{"formula": "rhombohedral Cr2GeVTe6", "sg": "R3", "xc": "r²SCAN+rVV10", "states at Fermi level with spin-orbit coupling [per eV per atom]": 0.39}
{"formula": "tetragonal Sn4Pd3MgCa2", "sg": "P-4m2", "xc": "r2SCAN", "states at Fermi level with spin-orbit coupling [per eV per atom]": 0.45}
{"formula": "Sr2CaBi2Cu2O8", "sg": "Ccc2", "xc": "r²SCAN+rVV10", "states at Fermi level with spin-orbit coupling [per eV per atom]": 0.10}
{"formula": "tetragonal Rh3Hf2Y", "sg": "P4/mmm", "xc": "r2SCAN", "states at Fermi level with spin-orbit coupling [per eV per atom]": 0.76, "cohesive energy with spin-orbit coupling [eV/atom]": 6.23}